Calculated properties

## CrFe3P4 in #6
DFT-r2SCAN results
worst-axis ρ0λ: 51.7 ×10⁻¹⁶ Ω m²

## AgPt2F11 in I4/mcm
DFT-r2SCAN results
remark: has imaginary modes; without LO-TO splitting
highest-frequency Γ mode without LO–TO splitting: 683 cm^-1

## Zr2Cr2CN3 in #44, ↑↓↑↓ spin stacking of (001) planes
vdW-DF-C09 results
remark: doubtful: it includes the strain energy of another functional's geometry
total energy with respect to the ferromagnetically initialized calculation: 2.49 meV per Cr atom

## trirutile Ta2VO6, substitutional Li impurity at the vanadium site, 1 out of 4
HSE12 results
remark: not the ground state; doubtful: the cell's symmetry or starting geometry may have kept it from a lower structure
computed maximum gap around the Fermi energy: 1.064 eV
computed gap between the highest occupied and lowest unoccupied levels: 0.000 eV

## HfZr2InN in #123
DFT-r2SCAN results
Hf–N nearest-neighbor distance: 2.15 angstrom
Zr–N nearest-neighbor distance: 2.30 angstrom
Zr–In nearest-neighbor distance: 3.15 angstrom

## barium cuprate in #63
PBEsol+U results
clamped-ion dielectric permittivity ε(∞): 7.27
ε_ion: 9.12
index of refraction (n): 2.70
birefringence: 1.524
sub-bandgap reflectance: 0.211
electronic polarizability αe: 10.4 Å³ per formula unit

## Au3Cu3Ga2 in #47
DFT (LDA) results
average volume per atom: 14.2 A^3/atom

## Pb3V2O8 in P21/c
DFT-r2SCAN results
average electron effective mass: 2.70 m0

## SrYON in #57
DFT-r2SCAN results
Vzz(O): -1.36 ×10²¹ V/m²
O-site field-gradient asymmetry parameter: 0.43
O quadrupolar coupling magnitude: 0.842 MHz
highest zero-field quadrupole resonance frequency of the O nuclei: 0.244 MHz
Vzz(N): 0.87 ×10²¹ V/m²
N-site field-gradient asymmetry parameter: 0.75

## TiAgAl2 in #123
DFT-r2SCAN results
plasma frequency: 4.40 eV
root-mean-square Fermi velocity: 4.62 ×10⁵ m/s
interconnect figure of merit ρλ: 13.0 ×10⁻¹⁶ Ω m²
lowest Drude plasma frequency: 4.28 eV
largest intraband plasma frequency: 4.62 eV
ρ0λ along the best axis: 12.3 ×10⁻¹⁶ Ω m²

## SnHg2Cd3Se6 in #5
DFT-r2SCAN results
enthalpy of formation: -0.45 eV per atom

## Hf6AuSb2 in #189
DFT-r2SCAN results
reflectivity (450 nm): 48 %
reflectivity (550 nm): 52 %
reflectivity (633 nm): 56 %
reflectivity (650 nm): 57 %

## KLiSnS2 in #12
r²SCAN+rVV10 results
mh* (3° from a): 2.5 m0
b-axis hole effective mass: 3.6 m0
hole effective mass mh* at 3° from the (001) normal: 7.2 m0

## CoIr2 in #164
DFT-r2SCAN results
modulus of rigidity: 178 GPa
Young's modulus: 449 GPa
Poisson's ratio: 0.26
D_calc: 18.5 g/cm^3
bulk modulus: 312 GPa
A^U: 0.58

## NaGaWO5 in #15
DFT-r2SCAN results
Ga quadrupolar coupling magnitude: 8.19 MHz
highest zero-field quadrupole resonance frequency of the Ga nuclei: 4.56 MHz
Vzz(W): 13.5 ×10²¹ V/m²
W-site field-gradient asymmetry parameter: 0.82

## TaPd2Pt4 in #12
DFT-r2SCAN results
Vzz(Ta): 6.59 ×10²¹ V/m²
Ta-site field-gradient asymmetry parameter: 0.91
Ta quadrupolar coupling magnitude: 505 MHz
highest zero-field quadrupole resonance frequency of the Ta nuclei: 98.5 MHz
Vzz(Pd): -3.68 ×10²¹ V/m²
Pd-site field-gradient asymmetry parameter: 0.94

## Ba2Pd6GaAl in R-3m
DFT-r2SCAN results
CIELAB lightness L*: 78
a* coordinate in CIELAB color space: -3
colour coordinate b*: 0.00
chroma C*: 3

## palladium monotelluride in #131
DFT-r2SCAN results
bulk modulus B: 72 GPa

## ScGaO3 in P63cm
DFT-r2SCAN results
per-atom electron population of the occupied Sc(3d) states: 1.1
DOS-weighted average of E − E_VBM over occupied Sc 3d states: -2.15 eV
per-atom electron population of the occupied Ga(4s) states: 0.5
DOS-weighted average of E − E_VBM over occupied Ga 4s states: -5.65 eV
per-atom electron population of the occupied Ga(4p) states: 0.7
DOS-weighted average of E − E_VBM over occupied Ga 4p states: -3.57 eV

## Ca3SbP in #63
r²SCAN+rVV10 results
C44: 30.2 GPa
C55: 19.5 GPa
C66: 31.5 GPa

## W4Ir5Ga in #123
DFT-r2SCAN results
D(EF) with spin-orbit interaction: 0.36 per eV per atom

## RbNa2SmI6 in #146
r²SCAN+rVV10 results
average volume per atom: 42.0 A^3/atom

## Sr3AgF7 in Cmcm
DFT-r2SCAN results
one-dimensional rms displacement of Ag atoms at 0 K: 0.055 angstrom
one-dimensional rms displacement of Sr atoms at 0 K: 0.042 angstrom
one-dimensional rms displacement of F atoms at 0 K: 0.068 angstrom

## Sr2Ag4ZnAl3 in #115, neutral Al vacancy (5-fold site), supercell of 40 atoms
PBEsol+D3(BJ) results
density of states within about 0.4 eV of the Fermi energy: 0.532 states/eV per atom

## Ca3Au4In2Ga2 in #164
DFT-r2SCAN results
C11: 115 GPa
C12: 54.7 GPa
C13: 46.8 GPa
C33: 65.4 GPa
C44: 20.7 GPa
C14: 1.9 GPa

## δ′-strontium metasilicate, T = 600 K
DFT-r2SCAN results
κph ∥ a: 1.5 W/(m·K)
κL,b: 1.4 W/(m·K)
κph ∥ c: 1.5 W/(m·K)

## PtGeSeS2 in #12, T = 300 K
r²SCAN+rVV10 results
50% thermal conductivity accumulation frequency at 100 nm grain size: 65 cm^-1
90% thermal conductivity accumulation frequency at 100 nm grain size: 133 cm^-1

## CsZn2NpCl8 in #148
r²SCAN+rVV10 results
Zn–Cl nearest-neighbor distance: 2.18 angstrom
Np–Cl nearest-neighbor distance: 2.75 angstrom
Cs–Cl nearest-neighbor distance: 3.69 angstrom

## orthoferrite SmFeO3 in Pnma, at 600 K
r²SCAN+U results
50% thermal conductivity accumulation frequency at 100 nm grain size: 71 cm^-1
90% thermal conductivity accumulation frequency at 100 nm grain size: 314 cm^-1

## Ag(C8H6ON4S)(PF6) in #8
r²SCAN+rVV10 results
Vzz(Ag): 16.0 ×10²¹ V/m²
Ag-site field-gradient asymmetry parameter: 0.23
Vzz(P): -0.99 ×10²¹ V/m²
P-site field-gradient asymmetry parameter: 0.16
Vzz(O): 16.0 ×10²¹ V/m²
O-site field-gradient asymmetry parameter: 0.13

## MgZnSi2P4 in #82, T = 300 K
DFT-r2SCAN results
κL: 19 W/(m·K)
κ_lat without phonon-isotope scattering: 20 W/(m·K)
polycrystalline lattice thermal conductivity (100 nm grain size): 6.8 W/(m·K)
lattice contribution to the thermal diffusivity: 11 mm²/s
volumetric heat capacity at constant volume: 1.73 MJ/(m³ K)
anharmonic phonon line width in % of frequency (heat-capacity-weighted average): 0.70

## CrSbO4 in I-4m2
r²SCAN+U results
Cr-site μ_spin magnitude (incl. SOC): 2.45 Bohr magnetons